First-principles data

the Co-Pd-Pt compound CoPd₄Pt₅ in P4/mmm, no. 123 was studied in r2SCAN, where its nearest neighbours (Co–Pt) equals 2.62 Å, its nearest neighbours (Pd–Pd) equals 2.74 Å and its nearest neighbours (Pt–Pt) equals 2.74 Å.

Within r2SCAN, the La-Ru-Au compound La₂RuAu in Amm2, no. 38 is found to have a nearest neighbours (La–Ru) of 2.35 Å and a nearest neighbours (Ru–Au) of 3.13 Å.

Within r2SCAN+U, AgCoMnCl₆ (silver cobalt manganese chloride) in P3̄1c, no. 163 is found to have a nearest neighbours (Co–Cl) of 2.45 Å, a nearest neighbours (Mn–Cl) of 2.45 Å and a nearest neighbours (Ag–Cl) of 2.67 Å.

Within r2SCAN+rVV10, RbTlHg₂Se₄ (rubidium thallium mercury selenide) in I222, no. 23 is found to have a nearest neighbours (Hg–Se) of 2.48 Å, a nearest neighbours (Tl–Se) of 2.68 Å and a nearest neighbours (Rb–Se) of 3.57 Å.

MnGa₂TeS₃ in P1, no. 1 was studied in r2SCAN, where its nearest neighbours (Ga–S) equals 2.29 Å, its nearest neighbours (Mn–S) equals 2.42 Å and its nearest neighbours (Ga–Te) equals 2.59 Å.

TlCrSnTe₄ (thallium chromium tin telluride) in Pm, no. 6 was studied in r2SCAN+rVV10, where its nearest neighbours (Cr–Te) equals 2.76 Å, its nearest neighbours (Sn–Te) equals 2.93 Å and its nearest neighbours (Tl–Te) equals 3.40 Å.

Within r2SCAN, KNa2H3 in P-3m1 is found to have a nearest neighbours (Na–H) of 2.47 Å and a nearest neighbours (K–H) of 2.70 Å.

CeDyHo₂N₄ (cerium dysprosium holmium nitride) in P2/m, no. 10 was studied in r2SCAN, where its nearest neighbours (Ho–N) equals 2.44 Å, its nearest neighbours (Ce–N) equals 2.46 Å and its nearest neighbours (Dy–N) equals 2.46 Å.